With r²SCAN+rVV10, we obtain for La4PdTe3 [Cmmm] a ΔE_hull of 50 meV/atom, an atomisation energy per atom of 5.15 eV atom⁻¹, a DOS(EF) of 0.64 per eV per atom, a bare Sommerfeld coefficient of 12.16 mJ/(mol K²), a ρ_calc of 6.67 g cm⁻³ and a SOC-corrected formation energy of -1.532 eV atom⁻¹.
Calculations on RbNaAl2Si2 [P4mm] with r²SCAN yield a ΔE_hull of 14 meV/atom, an atomisation energy per atom of 3.17 eV atom⁻¹, a DOS(EF) of 0.16 per eV per atom, a bare Sommerfeld coefficient of 2.28 mJ/(mol K²) and a ρ_calc of 2.40 g cm⁻³.
Calculations on Y3MnInS7 [P63] with r²SCAN yield a vibrational entropy at 50 K of 37 J/(mol K), a vibrational entropy at 100 K of 121 J/(mol K), a vibrational entropy at 200 K of 270 J/(mol K), a vibrational entropy at 298 K of 376 J/(mol K), a vibrational entropy at 600 K of 575 J/(mol K) and a vibrational entropy at 1000 K of 726 J/(mol K).
With first-order quasi-harmonic phonons in HSE06 (with r²SCAN's k-mesh correction), we obtain for Ti3Al2O [P4132] a Reuss bound on the bulk modulus at room temperature calculated with the HSE06 hybrid functional of 155.8 GPa, a mean αL (HSE06, 300–1000 K) of 9.9 ppm/K, an orientationally averaged CLTE at room temperature calculated with HSE06 of 8.7 ppm/K, a Grüneisen γ (300 K, HSE06) of 1.59, a Cp(300 K) from HSE06 of 128.4 J/(mol K) and a HSE06-calculated thermal pressure slope αV·KT at room temperature of 4.13 MPa/K.
With r²SCAN, we obtain for ScCrC2 [P63/mmc] a ΔE_hull of 1 meV/atom, an atomisation energy per atom of 6.07 eV atom⁻¹, a DOS(EF) of 0.37 per eV per atom, a bare Sommerfeld coefficient of 3.48 mJ/(mol K²) and a ρ_calc of 4.83 g cm⁻³.
With r²SCAN+rVV10, we obtain for BaNp2S4 [Cmcm] a ΔE_hull of 26 meV/atom, an atomisation energy per atom of 5.68 eV atom⁻¹, a DOS(EF) of 0.07 per eV per atom, a bare Sommerfeld coefficient of 1.19 mJ/(mol K²), a ρ_calc of 6.46 g cm⁻³ and a SOC-corrected formation energy of -2.104 eV atom⁻¹.
Calculations on ZrWCoSi2 [I-4m2] ((001)-plane biaxial strain: +1.5%) with PBEsol+DMFT yield a Sommerfeld coefficient γ of 19.685 mJ/(mol K²).
Calculations on terbium triformate (Tb(HCO2)3) [R3m] with r²SCAN yield a vibrational entropy at 50 K of 12 J/(mol K), a vibrational entropy at 100 K of 51 J/(mol K), a vibrational entropy at 200 K of 133 J/(mol K), a vibrational entropy at 298 K of 196 J/(mol K), a vibrational entropy at 600 K of 338 J/(mol K) and a vibrational entropy at 1000 K of 467 J/(mol K).